## CPbZr2 MAX phase
r²SCAN results
Bader partial charge averaged over Zr sites: 1.60 e
Bader partial charge averaged over Pb sites: -0.94 e
Bader partial charge averaged over C sites: -2.25 e

## ordered In0.5Al0.5Sb in R3m, Mg at the Al position, at the defect's most favorable μ limit
r²SCAN+rVV10 with HSE06 band edges results
charge-state 0 formation energy (EF at the VB maximum): 0.52 eV
charge-state -1 formation energy (EF at the VB maximum): 0.54 eV

## NaO8Ta3 in Ibam, vacant O site, 16k position, fractional coordinates 0.19, 0.36, 0.3
DD-RSH-CAM results
remark: further charges may be stable
(+2/+1) thermodynamic transition level above the valence band edge: 4.41 eV
(+2/+1) thermodynamic transition level below the conduction band edge: 0.81 eV

## ordered GaSiAsTe0.5Se0.5 in P3m1, carriers: holes
PBEsol, with HSE06's band energies results
acoustic-phonon share of the inverse hole mobility 1/μh (nearest 5%): 25 %
hole density-of-states effective mass (HSE06 bands): 0.65 m0

## AgCl5CsZn in C2/c
HSE06 results
theoretical direct band gap: 1.41 eV

## K2PtRh2O6 in C2/m
r²SCAN results
formation energy: -1.18 eV atom⁻¹

## hollandite-type Cr4O8Rb
r²SCAN+U results
wavelength of the reflectance dip: 650 nm
reflectivity at the dip wavelength: 6 %

## R-3c Ti2O3(01-12) on I4/mcm CuAl2(110)
r²SCAN+rVV10 results
ideal work of separation: 1.50 J/m2
smallest cross-interface atomic separation: 1.85 Å
contact potential difference V_CPD: -1.48 eV

## FrAu2As in Cmcm
r²SCAN+rVV10 results
conduction-band effective mass along a: 0.095 m0
effective electron mass in the c direction: 0.54 m0
electron effective mass along [010]: 1.1 m0

## AuSc4SeS2 in P2/m
r²SCAN results
Au 5d electron count per atom (filled states): 9.6
centroid of the occupied Au 5d PDOS (EF = 0): -5.40 eV
Sc 3d electron count per atom (filled states): 2.0
centroid of the occupied Sc 3d PDOS (EF = 0): -2.91 eV
Se 4p electron count per atom (filled states): 4.7
centroid of the occupied Se 4p PDOS (EF = 0): -4.75 eV

## Ba4PoSe3 in Pmmm
r²SCAN shifted to the HSE06 gap with spin–orbit coupling results
na(589 nm): 2.56
refractive index for 589 nm light polarised parallel to the b-axis: 2.53
index of refraction for c-polarized light (589 nm): 2.56

## OsP4Si2 in P1
an optimally tuned hybrid with spin-orbit coupling results
theoretical band gap Eg: 1.28 eV